Simulation summary

formula  space group  theory  remark  energy of mixing from RuGe and RuZr in the Pm-3m structure [meV/atom]
tetragonal Ru2ZrGe  P4/mmm, tetragonal  HSEsol  doubtful: the cell and its end members may not have kept one structure  -133.0